At the vdW-DF-cx level, TiS (space group P-6m2, #187) shows a bulk modulus of 152 GPa.
According to DFT-r2SCAN, MnFeCo2 (space group Fm-3m) has a bulk modulus of 203 GPa.
At the r2SCAN+rVV10 level, SiTe (space group Cmc2₁, #36) shows a bulk modulus of 28 GPa.
At the HISS level, Pt₅Sn₂ (space group P4/mmm, #123) shows a bulk modulus of 204 GPa.
At the DFT-r2SCAN level, Cd4Al6O12Te (space group I-43m) shows a bulk modulus of 107 GPa.
At the DFT-r2SCAN level, SrGa (space group P-1, #2) shows a bulk modulus of 33 GPa.
At the DFT-PBEsol level, Sm3Co6Sn5 (space group Immm) shows a bulk modulus of 109 GPa.
According to PET-OMAD-S (machine-learned potential), SrRhSb (space group P6₃/mmc, #194) has a bulk modulus of 65 GPa.
At the DFT-r2SCAN level, CaZn₁₁Al (space group C2/m, #12) shows a bulk modulus of 82 GPa.
According to DFT-r2SCAN, Ca₄RhP (space group P4/mmm, #123) has a bulk modulus of 42 GPa.
According to r2SCAN+rVV10, C7H11NO4 (space group P21) has a bulk modulus of 20 GPa.
According to DFT-r2SCAN, Ca3Ag2Ga4 (space group C2/m) has a bulk modulus of 54 GPa.
According to r2SCAN+rVV10, NiPd2Te2 (space group Ibam) has a bulk modulus of 107 GPa.
According to DFT-r2SCAN, Lu₂O₂(SO₄) (space group C2/c, #15) has a bulk modulus of 142 GPa.
According to r2SCAN+U, Sc2V4O9 (space group P2/c) has a bulk modulus of 207 GPa.
At the r2SCAN+U level, TiV₂O₆ (space group Pmn2₁, #31) shows a bulk modulus of 204 GPa.